Formula, Space group, Case, Functional, Result
NpInBaBr6, P-31c, -, r2SCAN+U, saturation magnetization 0.13 T
Y5Ge3C, P63/mcm, "(10-12) slab, top layer half a layer of C, then Ge", DFT-r2SCAN, specific surface energy 1.1 J m⁻²
AlRb2CsSb2, Ibam, -, r2SCAN+rVV10, barycentre of the filled part of the Sb 5s band referenced to the valence band edge Ev -8.26 eV; Sb 5p PDOS per atom integrated over occupied states 4.3; barycentre of the filled part of the Sb 5p band referenced to the valence band edge Ev -1.30 eV
Sn3Au4AgBa2, P-4m2, -, DFT-r2SCAN, average partial charge on barium by Bader partitioning 1.34 e; average partial charge on silver by Bader partitioning -0.04 e; average partial charge on gold by Bader partitioning -0.90 e; average partial charge on tin by Bader partitioning 0.32 e